Computed values

* Ti$_3$ZnN [P6$_3$/mmc]: PBEsol min. optical phonon freq. at Γ (imag. as negative) 127.8 cm^-1, phonon-limited basal-plane resistivity at 300 K 32.27 μΩ cm, phonon resistivity ρ$_{ph}$ parallel to c at T = 300 K 13.32 μΩ cm, λ 0.139, mean free path of electrons at 300 K 11.50 nm
* CaGa$_2$Al$_2$(100) [P4/nmm], 6.4 Å film: r²SCAN density of electronic states g(E) within roughly 0.2 eV on either side of the Fermi level 0.439 states/eV per atom
* Hf3NiRh2InAl2 [Amm2]: r²SCAN real part of the dielectric function at 633 nm 5.8, imaginary part of the dielectric function at 633 nm 22
* Sc$_2$HfTe$_4$ [Cmmm]: HSE06 bulk elastic modulus 52 GPa
* Hf$_3$TaAl$_2$C$_2$ [P3m1]: r²SCAN spectral reflectance R(λ) at 450 nm 44 %, spectral reflectance R(λ) at 550 nm 43 %, spectral reflectance R(λ) at 633 nm 46 %, spectral reflectance R(λ) at 650 nm 47 %
* Na$_2$RaCoV$_2$O$_8$ [P$\bar{3}$]: r2SCAN+U avg. Bader charge (Na) 0.89 e, avg. Bader charge (Ra) 1.67 e, avg. Bader charge (Co) 1.49 e, avg. Bader charge (V) 2.23 e, avg. Bader charge (O) -1.18 e
* lutetium metaphosphate [No. 9]: r²SCAN avg. Bader charge (Lu) 2.36 e, avg. Bader charge (P) 3.91 e, avg. Bader charge (O) -1.56 e
* C$_{14}$H$_{11}$N$_2$O$_{11}$Tb [P$\bar{1}$]: r2SCAN+rVV10 hole effective mass at 9° from the normal to the ac plane 25 m_e, m* of holes at 13° from the normal to (100) 46 m_e
* Cs2ZnO2 [Pbca], temperature: 300: Boltzmann equation in PET-MAD, on a structure that the potential relaxed and DFT didn't average fractional linewidth Γ/ω at T = 300 K from the phonon BTE with an ML potential 11.53 %
* MoCr2Ge [P42/mmc]: r²SCAN electron occupation of the 4d subshell per molybdenum atom 5.4, normalized first moment of the occupied Mo 4d projected density of states about E$_F$ -2.88 eV, electron occupation of the 3d subshell per chromium atom 5.1, normalized first moment of the occupied Cr 3d projected density of states about E$_F$ -2.31 eV, electron occupation of the 4s subshell per germanium atom 1.3, normalized first moment of the occupied Ge 4s projected density of states about E$_F$ -10.13 eV
* Bi$_2$MgTe$_4$ [R$\bar{3}$m]: HSE06 calculated smallest valence-to-conduction band separation at the same k-point 1.21 eV
* UVP [Pnma]: r²SCAN saturation magnetization 0.31 T, Fermi-level spin polarization -11 %